Computed values

Ge, Ti diffusing interstitially, q=+1, unpaired electrons: 3 by RPA+ on r2SCAN's orbitals → migration barrier in all three dimensions 1.26 eV
Y3Al5O12, Li migration by the interstitial mechanism, garnet, charge +1 by CCSD(T) embedded in RPA+ (remark: this method missed its lab check) → migration barrier in all three dimensions 0.29 eV